{"formula": "CoNi", "sg": "Pm-3m, cubic", "xc": "EAM (force field)", "ΔE relative to P4/nmm [meV per atom]": 335.8}